Calculated properties

| formula | symmetry | case | functional | result |
|---|---|---|---|---|
| cubic SrGeO3 | - | (100) surface plane, GeO2 termination above SrO | r²SCAN | work function Φ 6.05 eV |
| rhombohedral LiYSSe | R3m | - | HISS | lowest optical phonon frequency at Γ (imaginary shown as negative) 133.3 cm⁻¹ |
| tetragonal Sr2OPo | P4/nmm | - | BEEF-vdW | bulk modulus B0 38 GPa |
| triclinic Rb2GaNpCl6 | P-1 | - | r²SCAN+rVV10 | net magnetic moment μ 0.40 μB per atom |